Calculated properties

We ran SOGGA on Mn3Co4Sn (P4/mmm) and found that its cell volume V (8 atoms) is 95.33 Å³ and its volume per atom is 11.92 Å³.
When NaPd2H (Fd-3m) is calculated with optB88-vdW, the cell volume V is 522.4 Å³ and the number of atoms in the cell is 32.
We ran BLYP on BaLaCu2Zn2 (P-3m1) and found that its cell volume V (Z = 1) is 152.2 Å³ and its volume per atom is 25.36 Å³.
When rhombohedral La<sub>2</sub>GaTe (R-3m, rhombohedral) is calculated with SevenNet-l3i5 (machine-learned potential) (remark: doubtful: it relaxed to a cell whose proportions differ from the given one's by over 8%), the cell volume V (hexagonal axes, 12 atoms) is 402.0 Å³.
When tetragonal PbSn (P4/mmm, tetragonal) is calculated with optB88-vdW, the cell volume V (2 atoms) is 66.77 Å³.
When trigonal ScGe<sub>2</sub>SbSe<sub>5</sub> (P3m1, trigonal) is calculated with r2SCAN+rVV10, the cell volume V (Z = 1) is 215.1 Å³.
When orthorhombic HfPdSi (Pnma, orthorhombic) is calculated with CHGNet 0.3.0 (machine-learned potential), the cell volume V (Z = 4) is 195.2 Å³ and the volume per atom is 16.27 Å³.
We ran r²SCAN on orthorhombic PrBS<sub>3</sub> (Pna2<sub>1</sub>, orthorhombic) and found that its cell volume V (Z = 4) is 416.4 Å³ and its volume per atom is 20.82 Å³.
We ran PBE on monoclinic MoCrSb<sub>4</sub> (P2, monoclinic) and found that its cell volume V is 141.9 Å³ and its number of formula units Z is 1.
When orthorhombic Ca<sub>3</sub>Zn<sub>4</sub>Si<sub>4</sub> (Immm, orthorhombic) is calculated with r²SCAN, the cell volume V (Z = 2) is 429.0 Å³.
When Fe2Hf3Ta2O13 (Cm) is calculated with PBE, the cell volume V is 544.4 Å³, the number of atoms in the cell is 40 and the volume per atom is 13.61 Å³.
We ran Stillinger-Weber (force field) on orthorhombic CdHg<sub>2</sub>Se<sub>3</sub> (C222, orthorhombic) and found that its cell volume V is 671.8 Å³, its number of atoms in the cell is 24 and its volume per atom is 27.99 Å³.